First-principles data

r²SCAN run on Li3P2 (I4/mmm) finished: unit cell volume (10 atoms) = 157.2 Å³
PET-OMAD-S (machine-learned potential) run on AlIn2Ga3N6 (Cm) finished: unit cell volume = 300.7 Å³, number of formula units Z = 2
r²SCAN run on Sn2Ge9Si (P3m1) finished: unit cell volume = 294.9 Å³, number of formula units Z = 1
PBE run on Ba2SnTiO6 (P4/mmm) finished: unit cell volume (10 atoms) = 140.0 Å³
MACE-MPA-0+D3(BJ) (machine-learned potential) run on sphalerite-type CdSe finished: unit cell volume = 231.5 Å³, number of formula units Z = 4
r²SCAN run on Ge (Cmcm) finished: unit cell volume = 182.6 Å³, number of atoms in the cell = 8, volume per atom = 22.82 Å³
r²SCAN run on SrTiC (P2_1/m) finished: unit cell volume = 1214 Å³, number of atoms in the cell = 48, volume per atom = 25.30 Å³
PBEsol run on Sc2GaGeO2 (P-4m2) finished: unit cell volume (6 atoms) = 92.76 Å³
SevenNet-l3i5 (machine-learned potential) run on Cs6TeSO8F2 (F-43m) finished: unit cell volume (Z = 4) = 1858 Å³, volume per atom = 25.81 Å³
PET-OMAD-S (machine-learned potential) run on zinc blende GaAs finished: unit cell volume (8 atoms) = 181.7 Å³
r2SCAN+rVV10 run on hexagonal TaB2 finished: unit cell volume = 27.21 Å³, number of formula units Z = 1
HSE06+D3(BJ) run on C2H6Cl5TaTe (Cmc2_1) finished: unit cell volume = 1035 Å³, number of atoms in the cell = 60